ScPdSi (space group Pnma, #62)
functional: MS1
DOS near EF (about ±0.4 eV): 0.580 states/eV per atom

SrCa8Pd6 (space group R-3, #148)
functional: HSE06
DOS near EF (about ±0.4 eV): 0.386 states/eV per atom

Ta2W3Mo2 (space group C2/m, #12), neutral antisite Mo on the Ta sublattice (MoTa), supercell size: 28 atoms
functional: r²SCAN
DOS near EF (about ±0.4 eV): 0.462 states/eV per atom

CaPtAl2 (space group R3m, #160), Hf atom occupying a Ca lattice site (HfCa), 1 in every 8 substituted
functional: HSE06
DOS near EF (about ±0.4 eV): 0.326 states/eV per atom

NbW3S6Se2 (space group P3m1, #156), neutral W vacancy (VW) (site 3 of 3), supercell size: 48 atoms
functional: LDA
DOS near EF (about ±0.4 eV): 0.360 states/eV per atom

Zr3Co2PdAl3 (space group P31m, #157), neutral antisite Al on the Co sublattice (AlCo), supercell size: 27 atoms
functional: r²SCAN
DOS near EF (about ±0.4 eV): 0.458 states/eV per atom

Pt4NiAu (space group P4/mmm, #123), neutral Pt vacancy (VPt) (next to 4 Ni and 8 Pt), supercell size: 24 atoms
functional: r²SCAN
DOS near EF (about ±0.4 eV): 0.929 states/eV per atom
electron spin polarization in an energy window around EF: -11.77 %
net spin magnetisation per cell: 6.234 Bohr magnetons
largest local spin magnetic moment μ_spin: 1.052 Bohr magnetons

Au7Zn (space group Fm-3m)
functional: SCAN+rVV10
DOS near EF (about ±0.4 eV): 0.304 states/eV per atom

r-TiAl2, Bi atom occupying a Ti lattice site (BiTi), 1 in every 8 substituted
functional: LDA
DOS near EF (about ±0.4 eV): 0.544 states/eV per atom

WAlO4 (space group Cmmm, #65), B atom occupying an O lattice site (BO) (next to 1 Al and 2 W), doped with 12.5% boron
functional: GGA-PBEsol
DOS near EF (about ±0.4 eV): 0.283 states/eV per atom

Hf3Zr3CN5 (space group Pmm2), neutral O interstitial, 24-atom cell
functional: SCAN
DOS near EF (about ±0.4 eV): 0.234 states/eV per atom

La6As2SbBi3 (space group C2/m, #12), under an applied pressure of 3 GPa
functional: HSE06
DOS near EF (about ±0.4 eV): 0.115 states/eV per atom

TaVPt2Se8 (space group P-1)
functional: rVV10
DOS near EF (about ±0.4 eV): 0.498 states/eV per atom
electron spin polarization in an energy window around EF: 38.48 %
largest local spin magnetic moment μ_spin: 1.556 Bohr magnetons

ordered In2.5Al0.5N2As (space group P3m1, #156)
functional: OFR2
DOS near EF (about ±0.4 eV): 0.147 states/eV per atom

FeNiGe2 (space group P6/mmm, #191), (2,2) superlattice
functional: optB86b-vdW
DOS near EF (about ±0.4 eV): 0.683 states/eV per atom
electron spin polarization in an energy window around EF: -35.19 %
largest local spin magnetic moment μ_spin: 1.331 Bohr magnetons

Ti3Fe8Pt (space group P3m1), neutral Ti vacancy (next to 12 Fe, 1 Pt and 3 Ti), 36-atom cell
functional: r²SCAN
remark: doubtful
DOS near EF (about ±0.4 eV): 0.722 states/eV per atom
electron spin polarization in an energy window around EF: -37.31 %
net spin magnetisation per cell: 49.33 Bohr magnetons
largest local spin magnetic moment μ_spin: 2.661 Bohr magnetons